C8H24Cl2AuN4O8 (space group P-1, triclinic) was studied in r2SCAN+D3(BJ), where its DOS within ~0.4 eV of EF equals 0.060 states/eV per atom.

Within OFR2, Sn3InTi12 (space group Pmmm, orthorhombic) is found to have a DOS within ~0.4 eV of EF of 1.476 states/eV per atom.

TiCr2 (space group Fd-3m) was studied in DFT (PBEsol), where its DOS within ~0.4 eV of EF equals 0.651 states/eV per atom.

Within DFT (PBEsol), Sr5Pd2Sn (space group Fmmm) is found to have a DOS within ~0.4 eV of EF of 0.564 states/eV per atom.